Calculated properties

- MgNb2O6 in Pbcn: r²SCAN gravimetric heat capacity (T = 300 K) 0.547 J/g·K
- H-type lanthanum pyrosilicate: r²SCAN gravimetric heat capacity (T = 300 K) 0.437 J/g·K
- In8As7P in F-43m: r²SCAN+rVV10 gravimetric heat capacity (T = 300 K) 0.257 J/g·K
- Ga2TeS2 in No. 109: r²SCAN+rVV10 gravimetric heat capacity (T = 300 K) 0.344 J/g·K
- Ba2MnZn2As2O2 in I4/mmm: r²SCAN gravimetric heat capacity (T = 300 K) 0.335 J/g·K
- Gd3Al5O12 in Ia-3d: r²SCAN gravimetric heat capacity (T = 300 K) 0.448 J/g·K
- ordered In0.5Ga0.5N in No. 122: r²SCAN gravimetric heat capacity (T = 300 K) 0.352 J/g·K
- Sc2S3 in Fddd: r²SCAN gravimetric heat capacity (T = 300 K) 0.608 J/g·K